Simulation summary

## Cd$_3$TeS$_2$ in No. 36
PBEsol results
cell volume (Z = 4): 662.4 Å³

## SnSi$_3$C$_4$ in No. 156
vdW-DF-cx results
cell volume: 95.71 Å³
number of formula units Z: 1

## Ir$_4$GeSi$_3$ in No. 6
PBE results
volume of the unit cell: 119.1 Å³
number of formula units Z: 1

## intermetallic Ag$_8$In$_3$Sn in No. 160
PET-MAD-S 1.6 (machine-learned potential) results
volume of the unit cell (hexagonal axes): 727.6 Å³
number of atoms in the cell: 36

## yttrium scandium oxide YSc$_3$O$_6$ in No. 206
SCAN results
conventional cell volume (Z = 8): 1005 Å³
volume per atom: 12.56 Å³

## α-gadolinium
PBEsol, at 300 K with vibrations, on the crystal relaxed again in that results
volume of the conventional unit cell (2 atoms): 63.10 Å³
volume per atom: 31.55 Å³

## Zr6Ga3Si in Amm2
r2SCAN results
volume of the unit cell (Z = 2): 393.0 Å³

## MgIn$_2$Se$_4$ (magnesium indium selenide) in No. 166
HSE06+D3 results
unit cell volume (hexagonal axes): 547.3 Å³
number of atoms in the cell: 21

## NaScAs$_2$O$_7$ in No. 5
mBEEF results
volume of the conventional unit cell (Z = 2): 293.3 Å³

## TiMoCu2 in Pmmm
PBEsol results
cell volume: 53.58 Å³
number of formula units Z: 1

## InScO3 in P2/m
PBE results
unit cell volume: 122.2 Å³
number of atoms in the cell: 10

## CSi$_2$ in No. 12
r2SCAN results
unit cell volume: 280.5 Å³
number of formula units Z: 8
volume per atom: 11.69 Å³